DFT results

## K2SnWO6 (Fm-3m)
LAK results
unit cell volume (Z = 4): 512.4 Å³
volume per atom: 12.81 Å³

## PtTi₂ (C2/m, #12)
DFT (PBEsol) results
unit cell volume (6 atoms): 93.01 Å³

## Cu2HgSiTe4 (Pmn21)
PET-MAD-S 1.6+D3(BJ) (machine-learned potential) results
unit cell volume (Z = 2): 441.9 Å³

## PtSc₂Ge (P2₁/m, #11)
DFT (r2SCAN) results
unit cell volume (Z = 2): 153.0 Å³

## CGeSi₄ (Cm, #8)
DFT (PBEsol) results
unit cell volume: 199.6 Å³
number of atoms in the cell: 12

## Sc₅S₇ (C2/m, #12)
DFT (r2SCAN) results
unit cell volume: 463.0 Å³
number of formula units Z: 2

## CdAlS2F (P4/mmm)
DFT (PBEsol) results
unit cell volume: 80.38 Å³
number of atoms in the cell: 5
volume per atom: 16.08 Å³

## Pd5GaSe (P4/mmm)
DFT (r2SCAN) results
unit cell volume: 110.8 Å³
number of atoms in the cell: 7